With r2SCAN, we obtain for Ta2MoCr (P4/mmm) a Ta 5d partial density of states at the Fermi level per eV per Ta atom of 0.52, a Mo 4d partial density of states at the Fermi level per eV per Mo atom of 0.82 and a Cr 3d partial density of states at the Fermi level per eV per Cr atom of 1.09.

With r2SCAN, we obtain for BaPd6As2 (P4/mmm) a Ba 5d partial density of states at the Fermi level per eV per Ba atom of 0.45, a Pd 4d partial density of states at the Fermi level per eV per Pd atom of 0.58, an As 4s partial density of states at the Fermi level per eV per As atom of 0.036 and an As 4p partial density of states at the Fermi level per eV per As atom of 0.66.

Calculations on monoclinic La4GeAs2S (P2/m) with r²SCAN+rVV10 yield a S 3p partial density of states at the Fermi level per eV per S atom of 0.009.

With r2SCAN, we obtain for VMn3Ru4 (Pmmm) a V 3d partial density of states at the Fermi level per eV per V atom of 0.50, a Mn 3d partial density of states at the Fermi level per eV per Mn atom of 0.27 and a Ru 4d partial density of states at the Fermi level per eV per Ru atom of 0.54.